formula & symmetry & functional & result \\
\hline
Cd₂O₇PV & Cm, #8 & B3LYP & unit-cell volume (22 atoms) 301.8 Å³ \\
H₃InO₃ & R-3, #148 & LAK & volume of the conventional unit cell (hexagonal axes) 783.7 Å³; number of formula units Z 12 \\
NbSi₆Ta₂ & C222, #21 & GGA-PBEsol & unit cell volume (18 atoms) 258.1 Å³ \\
Cr₄Ir₃Rh & I4/mmm, #139 & GGA-PBEsol & conventional cell volume (Z = 2) 202.5 Å³; volume per atom 12.65 Å³ \\
Sr2MnPtO6 & Fm-3m & r2SCAN+U & volume of the conventional unit cell (Z = 4) 476.0 Å³ \\
Cl₆IrNi & C2, #5 & LDA & cell volume 303.8 Å³; number of formula units Z 2; volume per atom 18.99 Å³ \\
CrGa₃O₆ & P2₁/m, #11 & r2SCAN+U & cell volume V (Z = 2) 210.4 Å³ \\
CaP2O6N2H6 & P21/c & r2SCAN+rVV10 & unit-cell volume (Z = 4) 644.0 Å³ \\
Se₄Zr₅ & I4/m, #87 & r²SCAN & unit-cell volume (18 atoms) 400.5 Å³ \\
MoTe₂ & Pnnm, #58 & r²SCAN & volume of the conventional unit cell (Z = 2) 143.7 Å³; volume per atom 23.94 Å³ \\
Al₂C₂Tb & P-3m1, #164 & r²SCAN & volume of the unit cell 64.30 Å³; number of formula units Z 1 \\
Zr3PtNi2Zn3 & P-62m & LDA & unit-cell volume (Z = 1) 137.7 Å³ \\
Ge₄Nb₄Ta₂TiZr & Pmm2, #25 & r²SCAN & unit cell volume 208.4 Å³; number of formula units Z 1; volume per atom 17.37 Å³ \\
As₃Ba₂BrO₆ & P2₁/m, #11 & r²SCAN & cell volume V (24 atoms) 491.0 Å³ \\
Ag₃Pt₃Ru₂ & Pmm2, #25 & SevenNet-l3i5 (machine-learned potential) & conventional cell volume 127.7 Å³; number of formula units Z 1 \\
Ga₂Ge₂Te₅ & P-3m1, #164 & rev-vdW-DF2 & volume of the unit cell 244.3 Å³; number of atoms in the cell 9 \\
corundum-type Mg₄O₉Ta₂ & P-3c1, #165 & r²SCAN & unit cell volume (30 atoms) 322.8 Å³ \\
body-centered cubic Mo & - & GGA-PBE & conventional cell volume 31.61 Å³; number of atoms in the cell 2 \\
Lu2Pd2PBiO2 & P4mm & GGA-PBEsol & unit cell volume 140.2 Å³; number of atoms in the cell 8; volume per atom 17.52 Å³ \\
HfMoGe & Pnma & r²SCAN & unit cell volume 204.8 Å³; number of atoms in the cell 12 \\
ClGdHf₃O₂₃Ti₈ & P1, #1 & r²SCAN & cell volume 428.8 Å³; number of atoms in the cell 36 \\
Pb4SSe3 & P4/mmm & PET-OMAD-S (machine-learned potential) & cell volume V 222.2 Å³; number of atoms in the cell 8; volume per atom 27.78 Å³ \\
BGa₂InP₄ & R3m, #160 & r²SCAN & volume of the conventional unit cell (hexagonal axes, Z = 3) 465.6 Å³ \\
Cd₅HgO₆ & C2/m, #12 & SevenNet-0 (machine-learned potential) & unit cell volume 333.7 Å³; number of atoms in the cell 24 \\